DFT results

Task: estimate the HSE12 result for the (10-10) facet of Sc3RhGa3Si2 [P-62m] (film thickness 22.6 Å).
Answer: electronic density of states near the Fermi level (within about 0.2 eV) 0.227 states/eV per atom

Q: What does r²SCAN with HSE06 band edges give for N on the P site in BaSi2P2 [P4_2mc] (in the growth regime where the defect forms most readily)?
A: The defect formation energy of the 0 charge state for EF at the valence band edge is 1.53 eV.

Task: estimate the PET-OMat-S (machine-learned potential) result for HfZrW2V4Ge4 [I4mm].
Answer: lowest zone-centre optic mode frequency (negative when imaginary) 14.48 1/cm

Task: estimate the DFT-r2SCAN result for NbV4W3 [Pmmm].
Answer: interband contribution to ε2 at 0.5 eV 58, interband contribution to ε2 at 0.75 eV 25, interband contribution to ε2 at 1 eV 22, interband contribution to ε2 at 1.25 eV 22, interband contribution to ε2 at 1.5 eV 22 and interband contribution to ε2 at 2 eV 25

Task: estimate the DFT-PBEsol result for YScCuAg [P4mm].
Answer: product of resistivity and electron mean free path, averaged over directions 13.48 10⁻¹⁶ Ω m², (ρλ)_ab 11.46 10⁻¹⁶ Ω m², c-axis resistivity–mean free path product 20.85 10⁻¹⁶ Ω m², Poisson's ratio from the Hill-averaged bulk and shear moduli 0.305, longitudinal wave velocity of the polycrystalline aggregate 4.573 km/s and transverse acoustic velocity vT in polycrystalline form 2.421 km/s

Task: estimate the r²SCAN+rVV10 with HSE06 band edges result for P42/nmc ZrO2(100) on Ia-3 Tm2O3(110) (remark: 4f levels left out).
Answer: valence band offset (ZrO2 relative to Tm2O3) 0.14 eV and conduction band offset (ZrO2 relative to Tm2O3) 0.19 eV

Q: What does r²SCAN+rVV10 give for Ba2Sr2Bi2O [I4/mmm]?
A: The root-mean-square displacement of Ba along one axis at 298 K is 0.117 Å, the root-mean-square displacement of Sr along one axis at 298 K is 0.101 Å, the root-mean-square displacement of Bi along one axis at 298 K is 0.101 Å and the root-mean-square displacement of O along one axis at 298 K is 0.143 Å.

Task: estimate the DFT-PBEsol result for HgInBiSe [R3m].
Answer: formation enthalpy -0.1 eV/atom

Task: estimate the DFT-PBEsol result for CdMgSSe [P3m1] (remark: doubtful).
Answer: relative permittivity εr (electronic contribution, averaged over directions) 5.522 and orientationally averaged refractive index in the long-wavelength limit 2.350

Q: What does DFT-r2SCAN give for AgAuF6 [P312]?
A: The frequency of the strongest Raman-active phonon is 470 1/cm, the % of total integrated Raman intensity in the dominant peak is 34, the differential Raman cross section per unit volume of the strongest line is 310000 ×10⁻⁹ per cm per sr, the differential Raman cross section per unit volume summed over all lines is 920000 ×10⁻⁹ per cm per sr and the average ion-clamped dielectric constant is 9.43.

Q: What does DFT-r2SCAN give for Sr2NiZn4Ga3 [P-4m2]?
A: The Ga 4p orbital occupancy per atom is 3.3 and the barycentre of the filled part of the Ga 4p band referenced to the Fermi energy is -2.30 eV.

Task: estimate the r²SCAN + spin-orbit coupling result for mobile electrons in Ba4SrTe5 [R-3m].
Answer: Seebeck coefficient (1e+18 cm⁻³ doping, 900 K) -622 μV K⁻¹, Seebeck coefficient (1e+19 cm⁻³ doping, 900 K) -424 μV K⁻¹, Seebeck coefficient (1e+20 cm⁻³ doping, 900 K) -231 μV K⁻¹ and Seebeck coefficient (1e+21 cm⁻³ doping, 900 K) -89 μV K⁻¹

Q: What does DFT-HSE06 give for CsH2I [Pmmn]?
A: The calculated energy gap is 5.4 eV.

Q: What does DFT-HSE06 give for BiHg8Cd7O16 [C2/m]?
A: The ρ_calc is 8.70 g/cc and the formation energy ΔEcp relative to the most competing phases is 34 meV atom⁻¹.

Task: estimate the DFT-r2SCAN result for KLiCu2Te2 [C2/m].
Answer: formation energy relative to the convex hull 28 meV atom⁻¹, E_coh 3.12 eV/atom, ρ_calc 4.85 g/cc and E_form (SOC) -0.656 eV/atom

Task: estimate the DFT-r2SCAN result for TiTaW3 [Cm].
Answer: unscreened plasma energy of the conduction electrons 4.40 eV, minimum principal-axis bare plasma energy ħω_p,min 4.25 eV, energy of the lowest plasmon mode 23.75 eV, plasmonic figure of merit −ε′/ε″ at 633 nm 0.06, percentage of solar radiation absorbed by an opaque slab 36 % and VLT (10 nm film) 20 %